First-principles data

| Formula | Symmetry | Functional | HSE06 birefringence | Refractive index n (HSE06) |
|---|---|---|---|---|
| BaSn2O3 | Cmcm | HSE06, on the structure from r2SCAN+rVV10, of the electrons alone, at long wavelengths | 0.039 | 2.174 |
| TeSeO4 | No. 26 | HSE06, on the structure from r2SCAN+rVV10, of the electrons alone, at long wavelengths | 0.167 | 2.062 |